crystal; symmetry; case; functional; remark; result
tetragonal LiInO₂; -; +2% biaxial strain in (001), no Poisson relaxation; PET-OMAD-S (machine-learned potential); -; "E_strain 8.363 meV/atom; mean in-plane normal stress in the tension-positive convention 5.716 GPa"
zinc-blende CdTe; -; (001)-plane biaxial strain: +1%; PET-OMAD-S (machine-learned potential); -; "E_strain 0.781 meV/atom; mean in-plane normal stress in the tension-positive convention 0.377 GPa"
Pb₂LaNbO₆; C2/m; (010)-plane biaxial strain: +1%; DFT (PBE); -; "E_strain 1.305 meV/atom; mean in-plane normal stress in the tension-positive convention 1.518 GPa"
B2AsSb; P-4m2; -0.75% biaxial strain in the (001) plane; PET-OMAD-S+D3(BJ) (machine-learned potential); -; "E_strain 1.224 meV/atom; mean in-plane normal stress in the tension-positive convention -1.740 GPa"
brucite MgH2O2; P-3m1; -1% uniaxial strain along [11-20]; PBE+rVV10L; -; "E_strain 0.495 meV/atom; σ (uniaxial, tension positive) -1.509 GPa"
InAlP2; P-4m2; -0.8% biaxial strain in the (001) plane; PW91; -; "E_strain 0.990 meV/atom; mean in-plane normal stress in the tension-positive convention -0.849 GPa"
γ-TiAl; -; (001)-plane biaxial strain: -1.5%; MEAM (force field); -; "E_strain 2.929 meV/atom; mean in-plane normal stress in the tension-positive convention -2.042 GPa"
CoNi₃Al₄; P4/mmm; (001)-plane biaxial strain: -0.75%; EAM (force field); -; "E_strain 0.067 meV/atom; mean in-plane normal stress in the tension-positive convention -0.019 GPa"
w-BN; P6₃mc; under +1.5% shear between [11-20] and [0001]; PET-OMAD-S (machine-learned potential); -; "E_strain 1.266 meV/atom; shearing stress (τ) 4.640 GPa"
YAlN₂; P3m1; (0001)-plane biaxial strain: +3%; DFT-LDA; -; "E_strain 11.50 meV/atom; mean in-plane normal stress in the tension-positive convention 4.303 GPa"
Co₃SeSn₂Te; R3m; (10-10)-plane biaxial strain: -1.5%; PET-OMat-S (machine-learned potential); -; "E_strain 3.995 meV/atom; mean in-plane normal stress in the tension-positive convention -2.450 GPa"
GaBAs₂; R3m; +3% [0001] uniaxial strain; PET-OMat-S (machine-learned potential); -; "E_strain 8.582 meV/atom; σ (uniaxial, tension positive) 4.960 GPa"
rutile SnO2; P42/mnm; -1.5% biaxial strain in the (001) plane; DFT (PBEsol); -; "E_strain 5.474 meV/atom; mean in-plane normal stress in the tension-positive convention -4.533 GPa"
Zn₂SSe; P-4m2; -3% biaxial strain in (001), no Poisson relaxation; DFT (PBEsol); -; "E_strain 21.91 meV/atom; mean in-plane normal stress in the tension-positive convention -5.512 GPa"
rock-salt SrTe; Fm-3m; (110)-plane biaxial strain: +1.2%; SevenNet-0 (machine-learned potential); -; "E_strain 1.577 meV/atom; mean in-plane normal stress in the tension-positive convention 0.545 GPa"
hcp Hf; -; (0001)-plane biaxial strain: -2%; PET-OMat-S (machine-learned potential); -; "E_strain 11.52 meV/atom; mean in-plane normal stress in the tension-positive convention -4.225 GPa"
zinc-blende GaP; -; -2.25% biaxial strain in (001), no Poisson relaxation; PET-OMAD-S (machine-learned potential); -; "E_strain 11.89 meV/atom; mean in-plane normal stress in the tension-positive convention -4.419 GPa"
A15 Mo₃Pt; Pm-3n; -2.4% [111] uniaxial strain; EAM (force field); -; "E_strain 6.842 meV/atom; σ (uniaxial, tension positive) -5.550 GPa"
cubic ZnS; -; +2.4% biaxial strain in (001), no Poisson relaxation; SevenNet-l3i5 (machine-learned potential); -; "E_strain 10.47 meV/atom; mean in-plane normal stress in the tension-positive convention 3.288 GPa"
rock-salt PbS; -; (001)-plane biaxial strain: +1.2%; DFT (PBE); -; "E_strain 3.103 meV/atom; mean in-plane normal stress in the tension-positive convention 1.519 GPa"
AlBP2; P-4m2; +1% uniaxial strain along [100]; PET-OMAD-S (machine-learned potential); -; "E_strain 0.735 meV/atom; σ (uniaxial, tension positive) 1.575 GPa"
CoPt₂Cu₂; R3m; +3% strain along the [11-20] axis, no transverse cell relaxation; PET-OMat-S (machine-learned potential); -; "E_strain 11.02 meV/atom; σ (uniaxial, tension positive) 8.317 GPa"
SiC; P3m1; +2% strain along the [1-100] axis, no transverse cell relaxation; GFN1-xTB (tight binding); -; "E_strain 5.479 meV/atom; σ (uniaxial, tension positive) 7.502 GPa"
zinc-blende SiGe; F-43m; -0.8% biaxial strain in the (001) plane; DFT (PBE); -; "E_strain 1.300 meV/atom; mean in-plane normal stress in the tension-positive convention -1.180 GPa"
beta-Li₃N; -; -1.5% [1-100] uniaxial strain; WC; -; "E_strain 0.718 meV/atom; σ (uniaxial, tension positive) -1.836 GPa"
Sn₃SiO₈; P2; +3% [100] uniaxial strain; rigid-ion Morse (force field); -; "E_strain 7.290 meV/atom; σ (uniaxial, tension positive) 7.245 GPa"
zinc-blende AlP; F-43m; (001)-plane biaxial strain: +1.2%; r2SCAN meta-GGA; -; "E_strain 2.487 meV/atom; mean in-plane normal stress in the tension-positive convention 1.614 GPa"
fcc Cu; -; +2.25% biaxial strain in (001), no Poisson relaxation; GFN1-xTB (tight binding); -; "E_strain 6.375 meV/atom; mean in-plane normal stress in the tension-positive convention 3.007 GPa"
zinc-blende InP; F-43m; +1.5% biaxial strain in the (001) plane; PET-MAD-S 1.6 (machine-learned potential); -; "E_strain 2.776 meV/atom; mean in-plane normal stress in the tension-positive convention 1.151 GPa"
wurtzite ZnO; -; (0001)-plane biaxial strain: +1.6%; Tersoff (force field); -; "E_strain 4.155 meV/atom; mean in-plane normal stress in the tension-positive convention 3.538 GPa"
2H-Ag; -; (0001)-plane biaxial strain: +0.5%; DFT (PBEsol); doubtful; E_strain 0.402 meV/atom
Mg3Sb2; P-3m1; +2% uniaxial strain along [11-20], other dimensions held; DFT (PBEsol); -; "E_strain 2.343 meV/atom; σ (uniaxial, tension positive) 1.438 GPa"